DFT results

Task: estimate the r²SCAN result for the uranium chromium carbide UCr4C4 [I4/m] (remark: metallic, and in good metals electrons carry most of the heat).
Answer: B/G ratio 1.59, speed of longitudinal sound waves 6.42 km s⁻¹, vt 3.76 km s⁻¹, average sound speed v_avg 4.16 km s⁻¹, Debye temperature 560 K and κ_min 1.6 W/m-K

Task: estimate the r²SCAN result for SrFe2In9 [P6/mmm] (remark: metallic, and in good metals electrons carry most of the heat).
Answer: B/G ratio 1.97, speed of longitudinal sound waves 3.41 km s⁻¹, vt 1.88 km s⁻¹, average sound speed v_avg 2.09 km s⁻¹, Debye temperature 216 K and κ_min 0.48 W/m-K

Task: estimate the r²SCAN result for the barium strontium palladium oxide BaSrPdO3 [Imm2].
Answer: B/G ratio 1.94, speed of longitudinal sound waves 5.18 km s⁻¹, vt 2.86 km s⁻¹, average sound speed v_avg 3.19 km s⁻¹, Debye temperature 374 K and κ_min 0.94 W/m-K

Q: What does r2SCAN+rVV10 give for C9H16O5S [P2_1]?
A: The B/G ratio is 1.89, the speed of longitudinal sound waves is 4.08 km s⁻¹, the vt is 2.27 km s⁻¹, the average sound speed v_avg is 2.53 km s⁻¹, the Debye temperature is 372 K and the κ_min is 1.2 W/m-K.

Q: What does r²SCAN give for Zn3NF3 [Pm-3m]?
A: The B/G ratio is 2.39, the speed of longitudinal sound waves is 6.21 km s⁻¹, the vt is 3.22 km s⁻¹, the average sound speed v_avg is 3.60 km s⁻¹, the Debye temperature is 484 K and the κ_min is 1.4 W/m-K.

Task: estimate the r²SCAN result for Hf3Zr3RhBi2 intermetallic [P-62m] (remark: metallic, and in good metals electrons carry most of the heat).
Answer: B/G ratio 1.86, speed of longitudinal sound waves 4.30 km s⁻¹, vt 2.41 km s⁻¹, average sound speed v_avg 2.68 km s⁻¹, Debye temperature 284 K and κ_min 0.64 W/m-K

Q: What does r²SCAN give for WCuO3F2 [P2_1/m]?
A: The B/G ratio is 1.75, the speed of longitudinal sound waves is 4.82 km s⁻¹, the vt is 2.75 km s⁻¹, the average sound speed v_avg is 3.05 km s⁻¹, the Debye temperature is 390 K and the κ_min is 1.1 W/m-K.

Task: estimate the r2SCAN+rVV10 result for the rubidium plutonium bromide RbPu2Br6 [P-31m].
Answer: B/G ratio 3.38, speed of longitudinal sound waves 1.99 km s⁻¹, vt 0.92 km s⁻¹, average sound speed v_avg 1.03 km s⁻¹, Debye temperature 91 K and κ_min 0.18 W/m-K